When Y5SnSi2 (I4/mcm) is calculated with DFT-r2SCAN, the elastic constant (C11) is 125 GPa, the elastic constant (C12) is 19.3 GPa, the elastic constant (C13) is 49.5 GPa, the elastic constant (C33) is 100 GPa, the elastic constant (C44) is 50.1 GPa and the elastic constant (C66) is 39.1 GPa.
When MoRh6Ir2 (C2/m, no. 12) is calculated with DFT-r2SCAN, the elastic constant (C46) is 1.0 GPa.
We ran r²SCAN+U on Ag2FeO4 (Fddd, no. 70) and found that its elastic constant (C44) is 5.4 GPa, its elastic constant (C55) is 45.8 GPa and its elastic constant (C66) is 21.3 GPa.
When Ti3RuS6 (R-3) is calculated with DFT-r2SCAN, the elastic constant (C15) is -3.7 GPa.
When Nb14RuPt (Cmmm) is calculated with DFT-r2SCAN, the elastic constant (C11) is 269 GPa, the elastic constant (C12) is 156 GPa, the elastic constant (C13) is 149 GPa, the elastic constant (C22) is 244 GPa, the elastic constant (C23) is 171 GPa and the elastic constant (C33) is 272 GPa.
We ran DFT-r2SCAN on Ca5MgCu2 (Immm) and found that its elastic constant (C11) is 31.3 GPa, its elastic constant (C12) is 18.2 GPa, its elastic constant (C13) is 20.1 GPa, its elastic constant (C22) is 47.9 GPa, its elastic constant (C23) is 17.0 GPa and its elastic constant (C33) is 40.1 GPa.
When Ag2HgGeSeS3 (Cm, no. 8) is calculated with DFT-r2SCAN, the elastic constant (C46) is 0.4 GPa.
We ran r²SCAN+rVV10 and r²SCAN on AlO(OH) (Cmc21) and found that its elastic constant (C11) is 362 GPa, its elastic constant (C12) is 20.9 GPa, its elastic constant (C13) is 91.4 GPa, its elastic constant (C22) is 133 GPa, its elastic constant (C23) is 75.1 GPa and its elastic constant (C33) is 332 GPa.